DFT-r2SCAN predicts that Gd6SeO12 (No. 148) has a hole effective mass in the ab plane of 4.5 m_0 and an effective hole mass along the crystallographic c axis of 9.1 m_0.
DFT-r2SCAN predicts that Zr2CoAl3 (No. 166) has an unscreened free-electron (Drude) plasma energy of 2.56 eV, a lowest plasmon energy of 17.04 eV, a percentage of solar radiation absorbed by an opaque slab of 44 %, a luminous transmittance of a 10 nm thick film of 25 % and an average interband contribution to Im(ε) in the 800–2500 nm range of 40.
DFT-r2SCAN predicts that VCoSn4 (No. 97) has a magnetic moment of 0.00 μB/atom.
DFT-r2SCAN gives Ti6CuBi2 (No. 189) a Ti 3d orbital occupancy per atom of 3.0, a centroid of the occupied Ti 3d PDOS (EF = 0) of -1.37 eV, a Cu 3d orbital occupancy per atom of 9.5, a centroid of the occupied Cu 3d PDOS (EF = 0) of -3.99 eV, a Bi 6s orbital occupancy per atom of 1.6 and a centroid of the occupied Bi 6s PDOS (EF = 0) of -11.96 eV.
DFT-PBEsol gives CsK2H6N3 (Cm) (remark: doubtful) a hole effective mass mh* harmonically averaged over directions of 1.455 m_0.
DFT-r2SCAN predicts that Y6RhPt5 (Immm) has an Y 4d orbital occupancy per atom of 2.0, a centroid of the occupied Y 4d PDOS (EF = 0) of -3.01 eV, a Rh 4d orbital occupancy per atom of 8.5, a centroid of the occupied Rh 4d PDOS (EF = 0) of -2.28 eV, a Pt 5d orbital occupancy per atom of 9.0 and a centroid of the occupied Pt 5d PDOS (EF = 0) of -3.54 eV.
DFT-r2SCAN predicts that RbNaTlF3 (P21/m) has a hole effective mass along b of 0.80 m_0, a hole effective mass at 4° from the a axis of 10 m_0 and an effective mass of holes at 4° to the ab-plane normal of 38 m_0.
MVS predicts that a (001)-oriented film of SrMg6La5 (t_film ≈ 8 Å, surface ∥ parent {110}_cubic, outermost La → Lu) has an electron work function of 3.51 eV.
DFT-r2SCAN gives Nb2Se3 (No. 11) a density of states at the Fermi energy of 0.40 per eV per atom.
TM gives CaNi2Cd (R-3m) a DOS within ~0.2 eV of EF of 0.516 states/eV per atom and a mean Fermi speed of 4.939 10⁵ m/s.
PET-MAD-S 1.6 (machine-learned potential) predicts that Be2Zn4S2Te3Se (No. 5) has a polycrystalline transverse sound velocity of 2.633 km s⁻¹ and a Debye temperature derived from elastic moduli of 309.3 K.
r2SCAN+U gives HgIn2UI6 (No. 1) a valence-band separation Ev1 − Ev2 within the VBM spin channel of 0.02 eV.
DFT-r2SCAN gives AlSnAsO6 (No. 163) a me* (DOS) of 0.29 m_0, a NC (300 K) of 3.9e+18 cm⁻³, an energy separation between the two lowest conduction bands of 2.42 eV, an effective mass of a hole (m*h) of 3.5 m_0, a mdh* of 14 m_0 and an effective density of states at the valence band edge at 300 K of 1.3e+21 cm⁻³.
DFT-r2SCAN gives Nb3Ag2 (No. 139) a density of states at the Fermi energy of 0.67 per eV per atom.
r2SCAN+rVV10 predicts that BaSrRh2Si2 (P4mm) has an absolute value of eQV_zz/h at the strontium nucleus of 31.2 MHz, a maximum strontium nuclear quadrupole resonance (NQR) frequency of 5.20 MHz, an electric field gradient (EFG) Vzz at rhodium nuclei of 1.55 ×10²¹ V/m² and a η of the EFG at Rh of 0.00.
DFT (LDA) gives ZnY3N (No. 221) an atomic volume of 20.3 Å³/atom.
DFT-r2SCAN predicts that MgHgS2 (R-3m) (+1% biaxial strain in the (0001) plane) has a wavenumber of the lowest-lying optical phonon at the Brillouin zone centre (negative if imaginary) of 83.88 cm^-1, an orientationally averaged electronic relative permittivity εr,∞ of 5.282, a directionally averaged long-wavelength refractive index of 2.298 and a signed birefringence (nε − nω) of 0.805.
r2SCAN+D3(BJ)-ATM predicts that the point defect Zn_Al in Ga3AlP2As2 (No. 115) (substitution level 1/4) has a theoretical maximum bandgap in the neighbourhood of the Fermi energy of 1.629 eV and a theoretical HOMO-LUMO gap of 0.000 eV.
r2SCAN+rVV10 predicts that Tl2PtBrCl3 (Amm2) has a me* along c of 0.49 m_0, an electron effective mass me* along the b direction of 0.57 m_0 and an electron effective mass along a of 2.5 m_0.
DFT-r2SCAN predicts that Ni8Ge2As (No. 71) has a Ni-3d N(EF) per eV per Ni atom of 0.54, a Ge-4s N(EF) per eV per Ge atom of 0.037, a Ge-4p N(EF) per eV per Ge atom of 0.19, an As-4s N(EF) per eV per As atom of 0.032 and an As-4p N(EF) per eV per As atom of 0.40.
r2SCAN+U gives SrCr2F6 (No. 12) (T/K = 300) a lattice component of thermal conductivity (κl) of 1.7 W/(m K), a κL (isotopically pure) of 1.7 W/(m K), a lattice thermal conductivity κL for 100 nm grains of 1.5 W/(m K), a thermal diffusivity α (lattice only) of 0.71 mm²/s, a CV of 2.36 MJ/(m³ K) and a mode-heat-capacity-weighted average anharmonic linewidth as a percentage of frequency of 6.4.
r2SCAN+rVV10 predicts that NiCo2Te6 (No. 162) has a layer strain upon isolation from the bulk of -4.6 %, an interlayer d-spacing of the bulk of 5.42 Å and a shortest interlayer contact distance d_min of 3.55 Å.
r2SCAN with spin–orbit coupling predicts that p-type transport in AgAlGeS4 (No. 82) has a thermopower at 900 K for a doping level of 1e+18 cm⁻³ of 797 μV/K, a thermopower at 900 K for a doping level of 1e+19 cm⁻³ of 599 μV/K, a thermopower at 900 K for a doping level of 1e+20 cm⁻³ of 400 μV/K and a thermopower at 900 K for a doping level of 1e+21 cm⁻³ of 203 μV/K.
r2SCAN+rVV10 shifted to the HSE06 gap gives KIn2I3 (No. 139) a theoretical optical absorption onset relative to Eg of 0.02 eV, an absorption threshold for vertical transitions at α = 10 μm⁻¹ of 2.87 eV, a direct optical absorption coefficient α at λ = 589 nm of 1.6 per μm and a theoretical maximum power conversion efficiency of a 0.5 μm thick solar cell from direct absorption of 20.1 %.